According to r2SCAN+rVV10 with HSE06 band edges, Co replacing Zn (Co_{Zn}) in CuZn₂AlTe₄ (space group I4̄2m) has an ε(0/-) − E_v of 1.29 eV and an E_c − ε(0/-) of 0.97 eV.
At the HSE06 level, interstitial O in BaZnO2 (space group P3121) shows an ε(0/2-) − E_v of 1.77 eV and an E_c − ε(0/2-) of 2.17 eV.
According to HSE06, Ir vacancy in IrPTe (space group Pbca) (remark: further charges may be stable) has an ε(0/-) − E_v of 0.65 eV, an E_c − ε(0/-) of 0.88 eV, an ε(-/2-) − E_v of 0.93 eV, an E_c − ε(-/2-) of 0.60 eV, an ε(2-/3-) − E_v of 1.28 eV and an E_c − ε(2-/3-) of 0.25 eV.
According to DD-RSH-CAM, Ta on Li's site in LiTaO3 (space group Pnma) has an ε(4+/3+) − E_v of 3.87 eV, an E_c − ε(4+/3+) of 1.56 eV, an ε(3+/2+) − E_v of 4.57 eV and an E_c − ε(3+/2+) of 0.86 eV.
According to DD-RSH-CAM, interstitial H in TmOI (space group P4/nmm) (remark: 4f levels left out) has an ε(+/-) − E_v of 2.67 eV and an E_c − ε(+/-) of 2.31 eV.
According to HSE06, vanadium replacing Nb in InNbO₄ (space group P2/c) has an ε(4+/2+) − E_v of 0.62 eV, an E_c − ε(4+/2+) of 4.26 eV, an ε(2+/0) − E_v of 1.08 eV, an E_c − ε(2+/0) of 3.80 eV, an ε(0/-) − E_v of 2.88 eV and an E_c − ε(0/-) of 2.00 eV.
At the HSE06 level, Cu vacancy in CuP10 (space group P-1) (site 2i at 0.23 0.12 0.47) (remark: further charges may be stable) shows an ε(+/0) − E_v of 0.49 eV, an E_c − ε(+/0) of 1.19 eV, an ε(0/-) − E_v of 0.61 eV and an E_c − ε(0/-) of 1.06 eV.
According to r2SCAN with HSE06 band edges, Hf replacing Sc (Hf_{Sc}) in xenotime-type ScPO₄ (remark: further charges may be stable) has an ε(+/0) − E_v of 5.68 eV and an E_c − ε(+/0) of 1.01 eV.
At the r2SCAN with HSE06 band edges level, Li replacing Ca (Li_{Ca}) in CaCu₂S₂ (space group P3̄m1) shows an ε(0/-) − E_v of 0.07 eV and an E_c − ε(0/-) of 2.35 eV.
At the r2SCAN with HSE06 band edges level, F on O's site in delafossite AgRhO2 (space group R-3m) (remark: further charges may be stable) shows an ε(+/0) − E_v of 2.06 eV and an E_c − ε(+/0) of 0.04 eV.
At the HSE06 level, vanadium replacing Ge in ordered Ge₀.₂₅Si₀.₇₅O₂ (space group P3₂21) shows an ε(+/0) − E_v of 2.79 eV, an E_c − ε(+/0) of 4.18 eV, an ε(0/-) − E_v of 4.78 eV and an E_c − ε(0/-) of 2.19 eV.
At the r2SCAN with HSE06 band edges level, a missing S atom (V_{S}) in TbSF (space group P4/nmm) (remark: further charges may be stable; 4f levels left out) shows an ε(2+/+) − E_v of 1.97 eV and an E_c − ε(2+/+) of 0.20 eV.
According to DD-RSH-CAM, Zn on Se's site in Mg4ZnSe5 (space group R3m) (site 3a at 0 0 0.95) (remark: further charges may be stable) has an ε(2+/0) − E_v of 2.82 eV, an E_c − ε(2+/0) of 1.18 eV, an ε(0/-) − E_v of 3.80 eV and an E_c − ε(0/-) of 0.21 eV.
At the r2SCAN with HSE06 band edges level, a Ge self-interstitial (Geᵢ) in quartz-type GeO₂ (remark: further charges may be stable) shows an ε(2+/0) − E_v of 3.77 eV and an E_c − ε(2+/0) of 1.70 eV.
At the r2SCAN level, a pair made of La replacing Zr and N replacing O (La_{Zr}–N_{O}) in ordered Hf₀.₅Zr₀.₅O₂ (space group Pc) (an ordered alloy) (remark: La_Zr–N_O(+4) has rearranged away from the named sites; La_Zr–N_O(+4) may not be converged) shows an ε(4+/2+) − E_v of 0.39 eV.
At the HSE06 level, a F self-interstitial (Fᵢ) in VOF₃ (space group P2₁/c) shows an ε(+/0) − E_v of 2.52 eV, an E_c − ε(+/0) of 2.87 eV, an ε(0/-) − E_v of 3.00 eV and an E_c − ε(0/-) of 2.40 eV.
According to HSE06, a pair made of Mg replacing Hf and a missing O atom (Mg_{Hf}–V_{O}) in ferroelectric orthorhombic HfO₂ has an ε(0/-) − E_v of 4.50 eV, an E_c − ε(0/-) of 1.59 eV, an ε(-/2-) − E_v of 4.62 eV, an E_c − ε(-/2-) of 1.46 eV, an ε(2-/4-) − E_v of 5.69 eV and an E_c − ε(2-/4-) of 0.40 eV.
At the r2SCAN with HSE06 band edges level, a missing Cu atom (V_{Cu}) in bytízite (Cu₃SbSe₃) (site 4c at 0.21 0.25 0.05) shows an ε(0/-) − E_v of 0.03 eV and an E_c − ε(0/-) of 1.29 eV.
At the HSE06 level, a missing S atom (V_{S}) in CsPrS₂ (space group R3̄m) (remark: further charges may be stable; 4f levels left out) shows an ε(2+/+) − E_v of 2.20 eV and an E_c − ε(2+/+) of 0.81 eV.
At the r2SCAN+rVV10 with HSE06 band edges level, a K self-interstitial (Kᵢ) in K₂Te (space group Fm3̄m) shows an ε(+/0) − E_v of 2.85 eV and an E_c − ε(+/0) of 0.14 eV.
According to r2SCAN with HSE06 band edges, a H interstitial defect (Hᵢ) in LaInS₃ (space group Pnma) has an ε(+/-) − E_v of 1.63 eV and an E_c − ε(+/-) of 0.16 eV.
According to PBE0, a pair made of Si replacing Ga and a missing In atom (Si_{Ga}–V_{In}) in InGaZnO₄ (space group P2/m) (an ordered alloy) (remark: Si_Ga–v_In can rearrange into a lower defect) has an ε(-/2-) − E_v of 1.61 eV.
According to r2SCAN with HSE06 band edges, a missing Si atom (V_{Si}) in orthorhombic CaSiN₂ (site 8c at 0.18 0.23 0.44) has an ε(4+/3+) − E_v of 1.47 eV and an E_c − ε(4+/3+) of 3.28 eV.
At the r2SCAN with HSE06 band edges level, an In self-interstitial (Inᵢ) in InVO₄-III shows an ε(3+/2+) − E_v of 2.46 eV, an E_c − ε(3+/2+) of 2.25 eV, an ε(2+/+) − E_v of 3.56 eV, an E_c − ε(2+/+) of 1.15 eV, an ε(+/-) − E_v of 3.88 eV and an E_c − ε(+/-) of 0.83 eV.
At the r2SCAN with HSE06 band edges level, F on O's site in Ga2Si2O7 (space group P21/c) (site 4e at 0.3 0.51 0.15) shows an ε(+/0) − E_v of 4.42 eV and an E_c − ε(+/0) of 1.41 eV.
According to HSE06, Al on As's site in zinc-blende AlAs (space group F-43m) has an ε(-/2-) − E_v of 1.80 eV and an E_c − ε(-/2-) of 0.30 eV.
According to r2SCAN with HSE06 band edges, samarium substituting for platinum in beta-PtO2 (remark: 4f levels left out) has an ε(0/-) − E_v of 0.10 eV and an E_c − ε(0/-) of 1.94 eV.
According to r2SCAN with HSE06 band edges, interstitial O in Al2SiO5 (space group Pnnm) has an ε(2+/+) − E_v of 0.21 eV, an E_c − ε(2+/+) of 6.62 eV, an ε(+/0) − E_v of 1.30 eV, an E_c − ε(+/0) of 5.53 eV, an ε(0/-) − E_v of 2.28 eV and an E_c − ε(0/-) of 4.54 eV.
According to HSE06, Hf vacancy in Sr2Hf3O8 (space group C2/m) (site 4h at 0 0.26 0.5) has an ε(3+/2+) − E_v of 1.00 eV, an E_c − ε(3+/2+) of 4.95 eV, an ε(2+/+) − E_v of 1.11 eV, an E_c − ε(2+/+) of 4.84 eV, an ε(+/0) − E_v of 1.30 eV and an E_c − ε(+/0) of 4.65 eV.
According to HSE06, Zr replacing Ho (Zr_{Ho}) in LiHo₃Ge₂O₈F₂ (space group C2/c) (site 8f at 0.12 0.29 0.15) (remark: 4f levels left out) has an ε(+/-) − E_v of 4.85 eV and an E_c − ε(+/-) of 1.33 eV.
At the HSE06 level, a S-on-Zn antisite (S_{Zn}) in Cd₂ZnS₃ (space group Imm2) shows an ε(2+/+) − E_v of 0.25 eV, an E_c − ε(2+/+) of 2.11 eV, an ε(+/0) − E_v of 0.93 eV, an E_c − ε(+/0) of 1.43 eV, an ε(0/-) − E_v of 1.85 eV and an E_c − ε(0/-) of 0.51 eV.
According to HSE06, N replacing O (N_{O}) in SrZr₄(AsO₄)₆ (space group R3̄) (site 18f at 0.01 0.18 0.09) has an ε(+/0) − E_v of 1.55 eV, an E_c − ε(+/0) of 4.85 eV, an ε(0/-) − E_v of 2.83 eV and an E_c − ε(0/-) of 3.58 eV.